{"formula": "tetragonal Cs₃Ag₂ZnF₉", "sg": "P4/mmm, #123", "xc": "r²SCAN", "energy above the ground-state hull [meV atom⁻¹]": 23, "crystal binding energy relative to isolated atoms [eV atom⁻¹]": 3.44, "electronic density of states at the Fermi level N(E_F) [per eV per atom]": 0.23, "bare linear specific-heat coefficient γ_b [mJ/(mol K²)]": 8.1, "density [g cm⁻³]": 5.68}
{"formula": "filled skutterudite YFe₄P₁₂", "xc": "r²SCAN", "energy above the ground-state hull [meV atom⁻¹]": 31, "crystal binding energy relative to isolated atoms [eV atom⁻¹]": 4.27, "electronic density of states at the Fermi level N(E_F) [per eV per atom]": 0.37, "bare linear specific-heat coefficient γ_b [mJ/(mol K²)]": 15.0, "density [g cm⁻³]": 4.87, "observed": "Sommerfeld coefficient 27 mJ/(mol K²) (filled skutterudite)"}
{"formula": "monoclinic TaON", "sg": "C2/m, #12", "xc": "r²SCAN", "heat capacity at 50 K and constant volume [J/(mol K)]": 9.0, "heat capacity at 100 K and constant volume [J/(mol K)]": 24.3, "heat capacity at 200 K and constant volume [J/(mol K)]": 44.7, "heat capacity at 298 K and constant volume [J/(mol K)]": 55.5, "heat capacity at 600 K and constant volume [J/(mol K)]": 68.1, "heat capacity at 1000 K and constant volume [J/(mol K)]": 72.3}
{"formula": "hexagonal BaAg₄Al₆", "sg": "P-6m2, #187", "xc": "r²SCAN", "energy above the ground-state hull [meV atom⁻¹]": 17, "crystal binding energy relative to isolated atoms [eV atom⁻¹]": 3.35, "electronic density of states at the Fermi level N(E_F) [per eV per atom]": 0.25, "bare linear specific-heat coefficient γ_b [mJ/(mol K²)]": 6.5, "density [g cm⁻³]": 5.70}
{"formula": "tetragonal V₂In", "sg": "I4/mmm, #139", "xc": "PBEsol", "lowest Γ-point phonon frequency excluding acoustic modes (imaginary reported as negative) [1/cm]": 163.4, "linear CTE α_avg (300 K) [ppm/°C]": 8.649, "Grüneisen constant γ at 300 K": 1.508, "constant-pressure heat capacity at 300 K [J/(mol K)]": 71.67, "standard entropy at 298.15 K [J/(mol K)]": 88.86}
{"formula": "orthorhombic Y₂Ni₂Hg", "sg": "Immm, #71", "xc": "r2SCAN, quasi-harmonic to first order, at constant pressure, with the electrons' part, if any", "r2SCAN-calculated heat capacity Cp at 300 K [J/(mol K)]": 126.0}
{"formula": "ScCoRuIn", "sg": "F-43m", "xc": "r²SCAN", "energy above the ground-state hull [meV atom⁻¹]": 119, "crystal binding energy relative to isolated atoms [eV atom⁻¹]": 4.62, "electronic density of states at the Fermi level N(E_F) [per eV per atom]": 0.77, "bare linear specific-heat coefficient γ_b [mJ/(mol K²)]": 7.24, "density [g cm⁻³]": 8.29}
{"formula": "chalcopyrite AgAlSe₂", "xc": "PBEsol", "linear CTE α_avg (300 K) [ppm/°C]": 3.742, "Grüneisen constant γ at 300 K": 0.436, "constant-pressure heat capacity at 300 K [J/(mol K)]": 92.68, "standard entropy at 298.15 K [J/(mol K)]": 151.40}